Computed values

According to PBE+D3(BJ), VW3Se6Te2 (Pm) has a volume of the conventional unit cell of 249.6 Å³ and a number of atoms in the cell of 12. According to SCAN, B2 RuZr (Pm3̄m) has a volume of the conventional unit cell (2 atoms) of 34.37 Å³. According to optB86b-vdW, Ag2IrI6 (R-3) has a unit cell volume (hexagonal axes) of 851.8 Å³ and a number of formula units Z of 3. According to r²SCAN, tetragonal Ru₂CoAl₄ (P4/mmm) has a conventional cell volume of 98.35 Å³ and a number of atoms in the cell of 7. At the r2SCAN+rVV10 level, orthorhombic K₂GdCl₅ (Pnma) shows a volume of the unit cell (Z = 4) of 838.7 Å³. At the PBEsol level, Mg2Cu3O5 (Imm2) shows a cell volume V of 210.4 Å³ and a number of atoms in the cell of 20. At the r2SCAN+SOC level, cubic SrZrF₆ (Fm3̄m) shows a unit cell volume of 696.1 Å³ and a number of atoms in the cell of 32. According to r2SCAN+rVV10, C8H12CuN2O8S2 (P21/c) has a unit cell volume (66 atoms) of 642.8 Å³.